According to r2SCAN, diamond-cubic germanium has an epitaxial strain on silicon (001) at the optimal symmetry-conserving lattice match of 4.0 %, an area of the smallest cell lattice-matched to silicon (001) to within 2% of 133 Å², an epitaxial strain on Si(001) (best simple symmetry-preserving lattice match) of 4.0 % and a misfit strain for the best simple lattice match to Si(001) of 4.0 %.